Simulation summary

r²SCAN+rVV10 gives LiIn2PTe2 (I-4m2, tetragonal) a net magnetic moment per f.u. of 0.00 Bohr magnetons.

r2SCAN meta-GGA gives ScHf5 (P-62m, hexagonal) a net magnetic moment per f.u. of 0.00 Bohr magnetons.

r2SCAN meta-GGA gives CaCdGe2As4 (I-4, tetragonal) a net magnetic moment per f.u. of 0.00 Bohr magnetons.

r2SCAN meta-GGA gives ThPt3 (P63/mmc, hexagonal) a net magnetic moment per f.u. of 0.00 Bohr magnetons.